Ag2 As1 Bi1 Sr2 in P3m1 was studied in OFR2, where its cell volume equals 160.8 Å³ and its number of formula units Z equals 1.